First-principles data

1. tetragonal Al5CaPt (space group P4/mmm, no. 123): r²SCAN density of states at the Fermi level with spin-orbit coupling 0.24 per eV per atom, SOC-corrected cohesive energy 4.13 eV/atom
2. tetragonal AsTa (space group I41md, no. 109): r²SCAN density of states at the Fermi level with spin-orbit coupling 0.05 per eV per atom
3. rhombohedral AuNiO2 (space group R-3m, no. 166): r2SCAN+U density of states at the Fermi level with spin-orbit coupling 0.57 per eV per atom
4. Cs8PaO6 (space group R-3): r2SCAN+rVV10 density of states at the Fermi level with spin-orbit coupling 0.13 per eV per atom
5. tetragonal Au2LaSn2 (space group P4/nmm, no. 129): r²SCAN density of states at the Fermi level with spin-orbit coupling 0.39 per eV per atom
6. trigonal AlFeMn7Ta3 (space group P3m1, no. 156): r²SCAN density of states at the Fermi level with spin-orbit coupling 0.72 per eV per atom, SOC-corrected cohesive energy 4.53 eV/atom
7. rhombohedral Au3Ir3La8N (space group R-3m, no. 166): r²SCAN density of states at the Fermi level with spin-orbit coupling 0.54 per eV per atom
8. tetragonal Ge3HfIr4La2 (space group P-4m2, no. 115): r²SCAN density of states at the Fermi level with spin-orbit coupling 0.41 per eV per atom
9. cubic Al16Os7Zr6 (space group Fm-3m, no. 225): r²SCAN density of states at the Fermi level with spin-orbit coupling 0.51 per eV per atom, SOC-corrected cohesive energy 5.66 eV/atom
10. orthorhombic Hf2Sc3Zr3 (space group Immm, no. 71): r²SCAN density of states at the Fermi level with spin-orbit coupling 1.47 per eV per atom, SOC-corrected cohesive energy 5.04 eV/atom
11. hexagonal BiLaPd (space group P63/mmc, no. 194): r2SCAN+rVV10 density of states at the Fermi level with spin-orbit coupling 0.15 per eV per atom
12. Hf2Ni12P7 (space group P-6): r²SCAN density of states at the Fermi level with spin-orbit coupling 0.33 per eV per atom, SOC-corrected cohesive energy 5.05 eV/atom
13. tetragonal CuRhSb2Sr (space group P4/nmm, no. 129): r²SCAN density of states at the Fermi level with spin-orbit coupling 0.42 per eV per atom
14. trigonal ordered Hf1.5Zr0.5N (space group P-3m1, no. 164): r²SCAN density of states at the Fermi level with spin-orbit coupling 0.72 per eV per atom, SOC-corrected cohesive energy 6.90 eV/atom
15. tetragonal Ni9Sn2Te (space group P4/mmm, no. 123): r²SCAN density of states at the Fermi level with spin-orbit coupling 0.63 per eV per atom
16. TaV (space group Cmcm): r²SCAN density of states at the Fermi level with spin-orbit coupling 0.68 per eV per atom, SOC-corrected cohesive energy 6.14 eV/atom
17. chalcopyrite CuSe2Tl: r²SCAN density of states at the Fermi level with spin-orbit coupling 0.016 per eV per atom
18. hexagonal FeSb2Sc3Zr3 (space group P-62m, no. 189): r²SCAN density of states at the Fermi level with spin-orbit coupling 0.66 per eV per atom
19. Au6AlGe (space group I4/mmm): r²SCAN density of states at the Fermi level with spin-orbit coupling 0.29 per eV per atom
20. MgPt3 (space group Cmmm): r²SCAN density of states at the Fermi level with spin-orbit coupling 0.70 per eV per atom, SOC-corrected cohesive energy 4.83 eV/atom
21. monoclinic CuMnTe4 (space group P21/c, no. 14): r2SCAN+rVV10 density of states at the Fermi level with spin-orbit coupling 0.33 per eV per atom
22. LaPd2SnP (space group P4/nmm): r²SCAN density of states at the Fermi level with spin-orbit coupling 0.38 per eV per atom
23. hexagonal BaCa3Ir (space group P63/mmc, no. 194): r²SCAN density of states at the Fermi level with spin-orbit coupling 0.55 per eV per atom
24. Ni5Sn7 (space group I4mm): r²SCAN density of states at the Fermi level with spin-orbit coupling 0.35 per eV per atom